Computed values

Task: estimate the r2SCAN result for Ba2CuAg (Amm2, #38).
Answer: imaginary part of the interband dielectric function at 0.5 eV 28, imaginary part of the interband dielectric function at 0.75 eV 30, imaginary part of the interband dielectric function at 1 eV 26, imaginary part of the interband dielectric function at 1.25 eV 22, imaginary part of the interband dielectric function at 1.5 eV 17 and imaginary part of the interband dielectric function at 2 eV 8.0

Task: estimate the r2SCAN result for CaMgZnGa2 (I-4m2, #119).
Answer: E_form -0.4 eV/atom

Task: estimate the r²SCAN+rVV10 result for RbGeSbBr6 (P312, #149).
Answer: convex hull distance ΔE_hull 50 meV per atom, cohesive energy Ec 2.75 eV/atom, mass density 3.84 g cm⁻³ and energy of formation including the spin-orbit interaction -0.900 eV/atom

Q: What does r2SCAN give for a (120) slab of Zr3Re2OsSi2B (Amm2, #38)?
A: The surface energy γ is 2.7 J/m^2.

Q: What does SCAN+rVV10 give for MoPt3 (I4/mmm)?
A: The E_form is -0.4 eV/atom.

Q: What does r²SCAN + SOC give for PtS6Cl2 (P-1)?
A: The valence-band spin splitting is 0.00 meV, the coefficient α of the SOC-induced valence-band spin splitting is 0.00 eV Å, the spin-splitting energy ΔE (CB) is 0.00 meV and the conduction-band spin-splitting constant α is 0.00 eV Å.

Task: estimate the r2SCAN result for the point defect V(Te) in sphalerite-type CdTe.
Answer: metastable charge-state transition level (+/0) referenced to the VBM 0.27 eV

Task: estimate the PET-OMat-S (machine-learned potential) result for Y2CoIn2 (C2/m, #12).
Answer: E_form -0.4 eV/atom

Task: estimate the r2SCAN result for Nb12VSn3 (Pmmm, #47).
Answer: μ_0M_s 0.007 T and degree of spin polarisation at the Fermi energy -4 %

Q: What does r2SCAN give for Mn5FeGe3 (P63/mcm, #193)?
A: The volume is 14 Å³/atom.

Q: What does r²SCAN+D3(BJ) give for AlClIBr (P1, #1)?
A: The E_form is -1.4 eV/atom.

Q: What does r²SCAN with HSE06 band edges give for O vacancy in KGeO(PO4) (Pna21) (site 4a at 0.23 0.55 0.69)?
A: The charge-state transition level (2+/0) referenced to the VBM is 3.02 eV, the charge-state transition level (2+/0) under the CBM is 2.62 eV, the charge-state transition level (0/-) referenced to the VBM is 4.40 eV, the charge-state transition level (0/-) under the CBM is 1.24 eV, the charge-state transition level (-/2-) referenced to the VBM is 4.63 eV and the charge-state transition level (-/2-) under the CBM is 1.01 eV.